| Crystal | Symmetry | System | Functional | Result |
|---|---|---|---|---|
| RbPO₂F₂ | Pnma | electrons in the conduction band | r²SCAN + spin-orbit coupling | highest power factor over relaxation time (300 K) 3.1 ×10¹⁰ W/(m K² s); highest power factor over relaxation time (600 K) 8.5 ×10¹⁰ W/(m K² s); highest power factor over relaxation time (900 K) 16 ×10¹⁰ W/(m K² s) |
| TiMoGa | I4/mmm | - | DFT (r2SCAN) | absorption of a small sphere in water (400 to 700 nm) 13 μm²/μm³; absorption of a small sphere in water (700 to 1350 nm) 4.1 μm²/μm³ |
| Sr₂ZnSi₂O₇ | P-42₁m | hole carriers | HSE06 + spin-orbit coupling | Seebeck coefficient at 300 K (doping 1e+18 per cm³) 613 μV/K; Seebeck coefficient at 300 K (doping 1e+19 per cm³) 416 μV/K; Seebeck coefficient at 300 K (doping 1e+20 per cm³) 223 μV/K |
| Nb₂Pt₉Cu | P4/mmm | - | DFT (r2SCAN) | unscreened plasma energy of free electrons 2.81 eV; sunlight absorbed by an opaque piece 37 %; daylight through a 10 nm film 10 %; width of hyperbolic range 0.00 eV; mean interband ε2 from 800 to 2500 nm 48 |